| crystal | space group | theory | remark | magnetic moment [μB/formula unit] |
|---|---|---|---|---|
| NdOH | P21/m | DFT (r2SCAN) | 4f moments left out | 0.00 |
| GaNaTe2 | I4/mcm, no. 140 | HSEsol | - | 0.00 |